1. monoclinic Bi₂CuSe₃Cl in C2/m: r2SCAN+rVV10 unit cell volume 738.9 Å³, number of formula units Z 4
2. rhombohedral V₂GaC in R3m: OFR2 unit cell volume (hexagonal axes) 139.8 Å³, number of formula units Z 3
3. monoclinic Li₂GaAlO₄ in C2/m: DFT-PBE unit cell volume 139.0 Å³, number of atoms in the cell 16, volume per atom 8.689 Å³
4. trigonal TiPt₄S₄Se₆ in P3m1: r2SCAN+D3(BJ) unit cell volume 306.6 Å³, number of atoms in the cell 15
5. Sc4SnN2S in P-6m2: HSEsol unit cell volume 121.3 Å³, number of atoms in the cell 8, volume per atom 15.16 Å³
6. MgRh3Te6 in Pc: DFT-r2SCAN unit cell volume 476.0 Å³, number of formula units Z 2
7. CrCdGaF6 in P312: DFT (LDA) (remark: doubtful: it relaxed to a cell whose proportions differ from the given one's by over 8%) unit cell volume 130.0 Å³, number of atoms in the cell 9
8. monoclinic BaAuGaSe₃ in C2/m: DFT-r2SCAN unit cell volume 682.3 Å³, number of formula units Z 4
9. triclinic MgGa₃SnP₅ in P1: DFT-r2SCAN unit cell volume (Z = 2) 441.0 Å³
10. tetragonal AgCuAlGaTe₄ in I4̄: DFT-HSE06 unit cell volume (16 atoms) 466.6 Å³
11. monoclinic Ba₂CaB₂O₆ in C2/m: r2SCAN+D4 unit cell volume (22 atoms) 301.7 Å³, volume per atom 13.71 Å³
12. triclinic lithium titanyl phosphate: DFT-r2SCAN unit cell volume (32 atoms) 346.2 Å³